strontium ruthenium gallium carbide Sr<sub>2</sub>Ru<sub>2</sub>Ga<sub>2</sub>C in No. 12
functional: r2SCAN meta-GGA
formation energy relative to the convex hull: 0.0 meV atom⁻¹
cohesive energy: 4.58 eV/atom
N(E<sub>F</sub>): 0.61 per eV per atom
Sommerfeld constant without mass enhancement: 10.08 mJ/(mol K²)
crystallographic density D<sub>x</sub>: 6.04 g/cm3

Sc-Ni-Sn compound Sc<sub>2</sub>Ni<sub>3</sub>Sn<sub>2</sub> in No. 8
functional: PBEsol+DMFT
Sommerfeld parameter γ: 17.444 mJ/(mol K²)

potassium mercury fluoride K<sub>5</sub>Hg<sub>3</sub>F<sub>12</sub> in No. 189
functional: r2SCAN meta-GGA
formation energy relative to the convex hull: 4 meV atom⁻¹
cohesive energy: 3.07 eV/atom
N(E<sub>F</sub>): 0.42 per eV per atom
Sommerfeld constant without mass enhancement: 19.6 mJ/(mol K²)
crystallographic density D<sub>x</sub>: 4.83 g/cm3
E<sub>form</sub> (SOC): -2.261 eV/atom

amorphous Ni61Au22P17
functional: r2SCAN meta-GGA
remark: a learned potential made the glass; the alloy has partly unmixed
vibrational entropy at 300 K: 4.04 k_B per atom
zero-point energy: 34.5 meV atom⁻¹

silver selenide Ag<sub>5</sub>Se in No. 189
functional: r2SCAN meta-GGA
formation energy relative to the convex hull: 78 meV atom⁻¹
cohesive energy: 2.80 eV/atom
N(E<sub>F</sub>): 0.18 per eV per atom
Sommerfeld constant without mass enhancement: 2.58 mJ/(mol K²)
crystallographic density D<sub>x</sub>: 9.47 g/cm3

rubidium mercury palladium chloride Rb<sub>2</sub>Hg<sub>2</sub>PdCl<sub>8</sub> in No. 12
functional: r2SCAN+rVV10
Cv (T = 50 K): 155 J/(mol K)
Cv (T = 100 K): 235 J/(mol K)
Cv (T = 200 K): 291 J/(mol K)
Cv (T = 298 K): 308 J/(mol K)
Cv (T = 600 K): 320 J/(mol K)
Cv (T = 1000 K): 322 J/(mol K)

Ti-V-Fe-Co compound TiVFeCo in No. 216, under biaxial strain of -1.6% in the (001) plane
functional: PBEsol+DMFT
Sommerfeld parameter γ: 30.984 mJ/(mol K²)

strontium palladium copper germanide Sr<sub>3</sub>Pd<sub>2</sub>Cu<sub>2</sub>Ge<sub>4</sub> in No. 71
functional: r2SCAN meta-GGA
formation energy relative to the convex hull: 32 meV atom⁻¹
cohesive energy: 3.95 eV/atom
N(E<sub>F</sub>): 0.49 per eV per atom
Sommerfeld constant without mass enhancement: 12.8 mJ/(mol K²)
crystallographic density D<sub>x</sub>: 6.25 g/cm3

Cr-Cu compound CrCu<sub>2</sub> in No. 139
functional: PBEsol+DMFT
remark: not the ground state
Sommerfeld parameter γ: 8.568 mJ/(mol K²)

Ag<sub>2</sub>SnSbTe<sub>4</sub> in No. 10
functional: r2SCAN+rVV10
formation energy relative to the convex hull: 3 meV atom⁻¹
cohesive energy: 2.98 eV/atom
N(E<sub>F</sub>): 0.22 per eV per atom
Sommerfeld constant without mass enhancement: 4.16 mJ/(mol K²)
crystallographic density D<sub>x</sub>: 7.30 g/cm3
E<sub>form</sub> (SOC): -0.148 eV/atom

AgPdF3 in P21/m
functional: r2SCAN meta-GGA
phonon entropy S<sub>ph</sub>(50 K): 22.5 J/(mol K)
phonon entropy S<sub>ph</sub>(100 K): 58.0 J/(mol K)
phonon entropy S<sub>ph</sub>(200 K): 114.5 J/(mol K)
phonon entropy S<sub>ph</sub>(298 K): 156.0 J/(mol K)
phonon entropy S<sub>ph</sub>(600 K): 236.5 J/(mol K)
phonon entropy S<sub>ph</sub>(1000 K): 299.0 J/(mol K)

Bi<sub>2</sub>GeSe<sub>5</sub> in No. 14
functional: PET-MAD, harmonic, at constant volume, on a structure that the potential relaxed and DFT didn't
MLIP harmonic C<sub>V</sub>(298 K): 192.8 J/(mol K)